Computed values

DFT-r2SCAN predicts that AlTi4N3 (space group P6_3/mmc, #194) has an average on-site force constant of Al of 111 N/m, an average on-site force constant of Ti of 258 N/m and an average on-site force constant of N of 262 N/m. r2SCAN+rVV10 predicts that In3Te4 (space group R-3m, #166) has an average on-site force constant of In of 72 N/m and an average on-site force constant of Te of 75 N/m. DFT-r2SCAN predicts that Sr2GaTaO6 (space group I4/m, #87) has an average on-site force constant of Sr of 104 N/m, an average on-site force constant of Ga of 263 N/m, an average on-site force constant of Ta of 540 N/m and an average on-site force constant of O of 203 N/m. DFT-r2SCAN predicts that Ni20Al3B6 (space group Fm-3m) has an average on-site force constant of Ni of 193 N/m, an average on-site force constant of Al of 123 N/m and an average on-site force constant of B of 177 N/m.